According to DFT (r2SCAN), orthorhombic ordered Sn2CdTe1.5S1.5 (space group Amm2) has a unit cell volume of 660.9 Å³ and a number of atoms in the cell of 24.
According to DFT (r2SCAN), trigonal PbAl4 (space group P-3m1) has a cell volume V of 99.41 Å³, a number of atoms in the cell of 5 and a volume per atom of 19.88 Å³.
According to PET-OMat-S (machine-learned potential), orthorhombic Au3FeF7 (space group Cmmm) (remark: doubtful: it relaxed to a cell whose proportions differ from the given one's by over 8%) has a unit-cell volume of 414.0 Å³ and a number of formula units Z of 2.
According to DFT-PBEsol, rhombohedral InAg2AuSc4 (space group R-3m) has a conventional cell volume (hexagonal axes, 24 atoms) of 475.3 Å³ and a volume per atom of 19.80 Å³.
At the r2SCAN+rVV10 level, monoclinic WVScO7 (space group P2_1/c) shows a unit cell volume of 500.8 Å³ and a number of atoms in the cell of 40.
At the hybrid DFT (HSE06) level, CaCd2S3 (space group C2/m) shows a volume of the conventional unit cell of 509.2 Å³ and a number of atoms in the cell of 24.
At the DFT-PBE level, trigonal SnPt2Mg2 (space group P3m1) shows a cell volume (5 atoms) of 96.40 Å³ and a volume per atom of 19.28 Å³.
At the PET-OMat-S+D3(BJ) (machine-learned potential) level, rhombohedral InBiTe3 (space group R3m) shows a unit cell volume (hexagonal axes, 15 atoms) of 475.1 Å³ and a volume per atom of 31.68 Å³.
According to r2SCAN+rVV10, CsK2LaI6 (space group R3) has a unit cell volume (hexagonal axes) of 1516 Å³ and a number of formula units Z of 3.
At the PET-OMat-S (machine-learned potential) level, trigonal Zn3SnO4 (space group P3m1) shows a unit cell volume (Z = 1) of 111.4 Å³.
According to DFT (r2SCAN), monoclinic Cd2Ag3CuGe2S4Se4 (space group C2) has a conventional cell volume (32 atoms) of 760.2 Å³ and a volume per atom of 23.76 Å³.
At the DFT (r2SCAN) level, hexagonal Be3CoMo2 (space group P6_3/mmc) shows a unit cell volume of 128.8 Å³ and a number of atoms in the cell of 12.
At the r2SCAN+D4 level, monoclinic Lu2CN2Cl4 (space group C2/m) shows a cell volume V (Z = 2) of 404.8 Å³.
According to HSE06+D3(BJ), triclinic C6H12N2S4 (space group P-1) has a cell volume (24 atoms) of 253.6 Å³.
At the DFT (r2SCAN) level, fergusonite lanthanum niobate (space group C2/c) shows a unit cell volume of 335.8 Å³ and a number of formula units Z of 4.
According to DFT (r2SCAN), monoclinic CuSnBaSe3 (space group P2_1/m) has a unit cell volume of 326.2 Å³ and a number of formula units Z of 2.